| crystal | space group | method | result |
|---|---|---|---|
| tungsten | - | LAK | unit cell volume (2 atoms) 32.31 Å³; volume per atom 16.15 Å³ |
| hexagonal Ca3AlAs3 | P63/m, No. 176 | r2SCAN | unit-cell volume 392.8 Å³; number of formula units Z 2 |
| cubic ordered NiGe0.25Si1.75 | P-43m, No. 215 | r2SCAN | cell volume V 159.4 Å³; number of atoms in the cell 12; volume per atom 13.28 Å³ |
| beta-silver metavanadate | C2/m, No. 12 | r2SCAN | unit cell volume 534.8 Å³; number of formula units Z 8 |
| tetragonal iridium oxide | P42/mnm, No. 136 | LDA | cell volume (Z = 2) 62.56 Å³ |
| Zn2Sb2S5 | Cmc21 | r²SCAN+rVV10 | cell volume (36 atoms) 826.9 Å³ |
| orthorhombic Na2CuP | Cmcm, No. 63 | r2SCAN | cell volume (16 atoms) 310.1 Å³ |
| H4MgZnO4 | C2/m | LDA+U | cell volume (20 atoms) 148.6 Å³ |